- Zr2Pt3Ga5 (Cmc21): r²SCAN energy above the convex hull 5 meV/atom, cohesion energy 5.12 eV atom⁻¹, N(EF) 0.38 per eV per atom, Sommerfeld parameter γ from the bare DOS at EF 8.9 mJ/(mol K²), ρ 10.96 g/cm3, formation enthalpy with spin-orbit coupling -0.848 eV atom⁻¹
- AgZn2Te3 (Cc): r²SCAN+rVV10 energy above the convex hull 79 meV/atom, cohesion energy 2.64 eV atom⁻¹, N(EF) 0.44 per eV per atom, Sommerfeld parameter γ from the bare DOS at EF 6.18 mJ/(mol K²), ρ 5.98 g/cm3, formation enthalpy with spin-orbit coupling -0.298 eV atom⁻¹
- Ba3Nb32VO56 (Pm), element: V: a learned potential, harmonic, on a structure that the potential relaxed and DFT didn't edge ratio ν_high/ν_low of the lowest-lying vibrational band gap predicted by an ML potential (1 for a gapless spectrum) 1, zero-point energy from a machine-learned potential 67.6 meV/atom, harmonic lattice entropy at 298 K from ML force field phonons 1619 J/(mol K), V-projected average phonon frequency ⟨ω⟩ (ML potential) 248 cm^-1, √⟨u²⟩ per Cartesian direction for V at T = 298 K (machine-learned force field) 0.070 Å
- MgO2 (Pa-3): r²SCAN vib. entropy (50 K) 0.6 J/(mol K), vib. entropy (100 K) 5.1 J/(mol K), vib. entropy (200 K) 23.1 J/(mol K), vib. entropy (298 K) 41.7 J/(mol K), vib. entropy (600 K) 84.6 J/(mol K), vib. entropy (1000 K) 120.6 J/(mol K)
- ordered Hf0.25Zr0.75H2 (I4/mmm): PET-OMAD-S (machine-learned potential) mean coefficient of linear thermal expansion at T = 300 K 10.55 ×10⁻⁶ K⁻¹, Grüneisen γ(300 K) 2.279, CP(T = 300 K) 30.69 J/(mol K), entropy at 298.15 K 36.75 J/(mol K)
- Co4Ni (C2/m), (001) face, 10.5 Å thick film: PBEsol+DMFT electronic specific-heat coefficient γ 83.45 mJ/(mol K²)
- K3Pb5ThF17 (Pm), element: F: PET-MAD, harmonic, on a structure that the potential relaxed and DFT didn't harmonic lattice entropy at 298 K from ML force field phonons 892 J/(mol K), F-projected average phonon frequency ⟨ω⟩ (ML potential) 221 cm^-1, mean force constant ⟨F⟩ of fluorine calculated with a machine-learning interatomic potential 63 N/m
- Nb7B6C3 (Cmmm): r²SCAN energy above the convex hull 0.0 meV/atom, cohesion energy 7.33 eV atom⁻¹, N(EF) 0.18 per eV per atom, Sommerfeld parameter γ from the bare DOS at EF 6.7 mJ/(mol K²), ρ 7.39 g/cm3
- La2Pd4In5 (Fmmm): r²SCAN energy above the convex hull 86 meV/atom, cohesion energy 3.97 eV atom⁻¹, N(EF) 0.38 per eV per atom, Sommerfeld parameter γ from the bare DOS at EF 9.8 mJ/(mol K²), ρ 8.45 g/cm3
- NdRu2B2 (Fddd): r²SCAN, harmonic upper-to-lower edge frequency ratio of the lowest phonon band gap (r2SCAN, 1 if no gap) 1.16, ZPVE (r²SCAN) 55.9 meV/atom, vibrational contribution to the entropy at 298 K using the r²SCAN functional 125.0 J/(mol K)
- PdAu (Pm-3m), 1 + 1 superlattice: PBEsol+DMFT electronic specific-heat coefficient γ 2.924 mJ/(mol K²)
- melt-quenched amorphous InGeSe (atomic ratio In:Ge:Se = 18:28:54): r²SCAN+rVV10 (remark: a learned potential made the glass) vibrational contribution to the entropy at 300 K 4.99 k_B per atom, ZPE 24.8 meV/atom